Simulation summary

| crystal | system | theory | remark | result |
|---|---|---|---|---|
| InP | tungsten interstitial migration, charge state +1, unpaired electrons: 1 | HSE06 hybrid DFT | The search reached its limit of time before it had tried every likely hop, so a lower path is likelier than usual; If the spin changes on the way, to 3 unpaired electrons, the barrier in r2SCAN could be as low as 0.95 eV; If the spin changes on the way, to 3 unpaired electrons, the barrier in HSE06 could be as low as 0.78 eV | migration barrier (in all three dimensions) 1.11 eV |
| zinc-blende ZnS | vacancy-mediated aluminum diffusion on the zinc sublattice, charge state -1 | CCSD(T) embedded in RPA+ | this method missed its lab check | migration barrier (in all three dimensions) 1.48 eV |
| GaN | phosphorus interstitial migration, charge state -1 | RPA+ on r²SCAN's orbitals | In r2SCAN a form with the displaced host atom further from the guest, or the host further rearranged, lies up to 0.5 eV below the lowest compact form; this method missed its lab check | migration barrier (within the (0 0 1) plane) 1.25 eV |
| rhombohedral AlLaO<sub>3</sub> | migration of the oxygen vacancy, charge state +2 | RPA+ on r²SCAN's orbitals | not checked against measurements | migration barrier (one hop, over the second shortest distance, 2.70 Å) 0.79 eV |